First-principles data

compound, symmetry, method, result, lab value
VMoO5, P-1, r2SCAN+U, E above hull 33 meV per atom; mass per unit volume 3.37 g/cm3, -
Rb2CoRh2S4, Fmmm, r2SCAN, E above hull 0.0 meV per atom; atomisation energy per atom 4.06 eV per atom; mass per unit volume 4.44 g/cm3, -
La2HgS4, C2/m, r2SCAN+rVV10, E above hull 40 meV per atom; atomisation energy per atom 4.91 eV per atom; mass per unit volume 5.08 g/cm3; E_form (SOC) -1.847 eV per atom, -
CsGaPu2Cl8, P2/m, r2SCAN+rVV10, E above hull 112 meV per atom; atomisation energy per atom 3.95 eV per atom; mass per unit volume 4.67 g/cm3; E_form (SOC) -2.119 eV per atom, -
NaZnVCl6, P-31c, r2SCAN+U, E above hull 22 meV per atom; mass per unit volume 2.82 g/cm3, -
CsNi(CN)2Br, I4/mmm, r2SCAN, E above hull 161 meV per atom; atomisation energy per atom 4.92 eV per atom; mass per unit volume 3.67 g/cm3, -
CaPb4Se5, I4/mmm, r2SCAN+rVV10, E above hull 9 meV per atom; atomisation energy per atom 3.81 eV per atom; mass per unit volume 7.38 g/cm3; E_form (SOC) -0.907 eV per atom, -
Ag2PdPt3S8, P2/m, r2SCAN, E above hull 19 meV per atom; atomisation energy per atom 3.97 eV per atom; mass per unit volume 7.11 g/cm3; E_form (SOC) -0.362 eV per atom, -
Cs2ZrBr2F4, I4/mmm, r2SCAN+rVV10, E above hull 97 meV per atom; atomisation energy per atom 4.65 eV per atom; mass per unit volume 4.27 g/cm3, -
C11H12N2OS, P-1, r2SCAN+rVV10, E above hull 149 meV per atom; atomisation energy per atom 4.90 eV per atom; mass per unit volume 1.49 g/cm3, -
Rb3CeSc2Se6, C2/m, r2SCAN+rVV10, E above hull 18 meV per atom; atomisation energy per atom 4.52 eV per atom; mass per unit volume 4.57 g/cm3, -
YMnTeO6, C2/c, r2SCAN+U, E above hull 0.0 meV per atom; mass per unit volume 5.44 g/cm3; E_form (SOC) -2.272 eV per atom, -
Ba2CaTc2N6, C2/m, r2SCAN, E above hull 0.0 meV per atom; atomisation energy per atom 5.07 eV per atom; mass per unit volume 4.92 g/cm3, -
Y(OH)2Br, P21/m, r2SCAN+rVV10, E above hull 0.0 meV per atom; atomisation energy per atom 4.93 eV per atom; mass per unit volume 4.49 g/cm3, -
Na3FeS3, P21/c, r2SCAN, E above hull 0.0 meV per atom; atomisation energy per atom 3.51 eV per atom; mass per unit volume 2.40 g/cm3, -
Na3Sc3USe8, R-3m, r2SCAN+rVV10, E above hull 22 meV per atom; atomisation energy per atom 4.67 eV per atom; mass per unit volume 4.83 g/cm3; E_form (SOC) -1.760 eV per atom, -
CaNb2S4, Pbcm, r2SCAN, E above hull 0.0 meV per atom; atomisation energy per atom 5.50 eV per atom; mass per unit volume 4.19 g/cm3, -
PuH2Cl6, C2/c, r2SCAN+rVV10, E above hull 58 meV per atom; atomisation energy per atom 3.22 eV per atom; mass per unit volume 3.39 g/cm3; E_form (SOC) -1.430 eV per atom, -
C6H6AgNO3S, P21/c, r2SCAN+rVV10, E above hull 235 meV per atom; atomisation energy per atom 4.77 eV per atom; mass per unit volume 2.53 g/cm3, -
Hg3As2Br2, P-1, r2SCAN+rVV10, E above hull 26 meV per atom; atomisation energy per atom 1.90 eV per atom; mass per unit volume 7.88 g/cm3; E_form (SOC) -0.284 eV per atom, -
BaMo2O5(SeO3)2, Cmc21, r2SCAN, E above hull 0.0 meV per atom; atomisation energy per atom 4.94 eV per atom; mass per unit volume 4.43 g/cm3, -
TlMoCl5, P-1, r2SCAN+U+rVV10, E above hull 62 meV per atom; mass per unit volume 4.39 g/cm3; E_form (SOC) -1.088 eV per atom, -
Mn3WO6, R3, r2SCAN+U, E above hull 9 meV per atom; mass per unit volume 6.41 g/cm3, -
CaZrO3, P4/mbm, r2SCAN, E above hull 80 meV per atom; atomisation energy per atom 6.77 eV per atom; mass per unit volume 4.51 g/cm3, "CaZrO3 (perovskite type, Pnma): density = 4.621 g/cm³ (X-ray cell volume)"
Zn2CoWO6, R3, r2SCAN+U, E above hull 57 meV per atom; mass per unit volume 7.26 g/cm3, -
BaPtO3, P63cm, r2SCAN, E above hull 0.0 meV per atom; atomisation energy per atom 4.99 eV per atom; mass per unit volume 8.15 g/cm3; E_form (SOC) -1.752 eV per atom, -
Ra2SbI, R-3m, r2SCAN+rVV10, E above hull 0.0 meV per atom; atomisation energy per atom 3.45 eV per atom; mass per unit volume 5.91 g/cm3; E_form (SOC) -1.551 eV per atom, -
MnSbO4, Pnc2, r2SCAN+U, E above hull 45 meV per atom; mass per unit volume 6.11 g/cm3; E_form (SOC) -1.777 eV per atom, -
Na2RaCoV2O8, P-3, r2SCAN+U, E above hull 0.0 meV per atom; mass per unit volume 4.89 g/cm3; E_form (SOC) -2.433 eV per atom, -
Rb2KAl3F12, R-3m, r2SCAN, E above hull 5 meV per atom; atomisation energy per atom 4.96 eV per atom; mass per unit volume 3.36 g/cm3, -
Rb2PdBrCl3, Amm2, r2SCAN+rVV10, E above hull 1 meV per atom; atomisation energy per atom 3.23 eV per atom; mass per unit volume 3.40 g/cm3, -
NaSr3FeO6, R-3c, r2SCAN+U, E above hull 0.0 meV per atom; mass per unit volume 4.90 g/cm3, -